## CuAl2-type NiTa2 in I4/mcm
r2SCAN results
net spin moment: 0.00 μ_B/atom

## monoclinic VMo2S4 (vanadium molybdenum sulfide) in C2/c
r2SCAN results
net spin moment: 0.00 μ_B/atom

## tetragonal Ba-Sr-Ga compound BaSr2Ga in P4/mmm
r2SCAN results
net spin moment: 0.00 μ_B/atom

## Ba4SrRh2Pd2Ge4H5F in Imm2
PBEsol results
net spin moment: 0.00 μ_B/atom

## AlTa2O6 in P42/mnm
r2SCAN results
net spin moment: 0.00 μ_B/atom

## orthorhombic NaNb3O8 (sodium niobium oxide) in Ibam
r2SCAN results
net spin moment: 0.00 μ_B/atom

## hexagonal Cu2AuGe (copper gold germanide) in P63/mmc
r2SCAN results
net spin moment: 0.00 μ_B/atom

## monoclinic VKSe2O8 in C2/m
r2SCAN results
net spin moment: 0.17 μ_B/atom

## orthorhombic MgMnB14 (magnesium manganese boride) in Imma
r2SCAN results
net spin moment: 0.00 μ_B/atom

## monoclinic FeU2Se5 (iron uranium selenide) in C2/c
r2SCAN results
net spin moment: 0.00 μ_B/atom

## orthorhombic Ti-Cu compound TiCu in Pmma
v2-sregTM results
net spin moment: 0.17 μ_B/atom

## Ni2PtCu in I-4m2
r2SCAN results
net spin moment: 0.46 μ_B/atom

## orthorhombic SrCoZr2N4 (strontium cobalt zirconium nitride) in Cmcm
r2SCAN results
net spin moment: 0.00 μ_B/atom

## triclinic CuFeCr2O7 (copper iron chromium oxide) in P1
r²SCAN+U results
net spin moment: 0.27 μ_B/atom

## rhombohedral PbOsF6 (lead osmium fluoride) in R-3
PBEsol results
net spin moment: 0.25 μ_B/atom

## α-Gd
r2SCAN results
net spin moment: 7.93 μ_B/atom
expt.: saturation moment per atom = 7.63 μB (0 K)

## tetragonal VMn2Ge (vanadium manganese germanide) in P4/mmm, -1.2% biaxial strain in the (100) plane
LDA+SOC results
net spin moment: 0.19 μ_B/atom

## CdMn2TiO6 in R3, on the lattice of CdMn2SnO6
HSE06 results
net spin moment: 0.80 μ_B/atom

## cubic Cu3AsS4 in P-43m
r2SCAN results
net spin moment: 0.00 μ_B/atom

## hexagonal MnFeC (manganese iron carbide) in P63mc
PBEsol results
net spin moment: 0.00 μ_B/atom

## hexagonal Co3LaSiB in P6/mmm
r2SCAN results
net spin moment: 0.00 μ_B/atom

## La11V12O36 in P1
r²SCAN+U results
net spin moment: 0.00 μ_B/atom

## triclinic CuMg2As2O8 in P-1
MS-B86bl results
net spin moment: 0.08 μ_B/atom

## tetragonal NpAu2Si2 (neptunium gold silicide) in I4/mmm
PBEsol results
net spin moment: 0.79 μ_B/atom

## orthorhombic Li4SbN3 in Ibca
r2SCAN results
net spin moment: 0.00 μ_B/atom

## Zr2Ti2CrN5 in Cm, spins up-up-down
LDA results
net spin moment: 0.06 μ_B/atom

## tetragonal Co-Ni-Pt compound Co2NiPt in I-4m2
r2SCAN results
net spin moment: 1.26 μ_B/atom

## hexagonal WOsB4 (tungsten osmium boride) in P-6m2
r2SCAN results
net spin moment: 0.00 μ_B/atom

## monoclinic Tl4Ca3O9 (thallium calcium oxide) in C2/m
r²SCAN+rVV10 results
net spin moment: 0.00 μ_B/atom

## triclinic Cu3Cr2F17 (copper chromium fluoride) in P-1
r²SCAN+U+rVV10 results
net spin moment: 0.00 μ_B/atom

## tetragonal Fe-Al compound Fe4Al in I4/m
r2SCAN results
net spin moment: 2.03 μ_B/atom

## tetragonal ordered Ge0.75Si0.25S2 in I-4
optB86b-vdW results
net spin moment: 0.00 μ_B/atom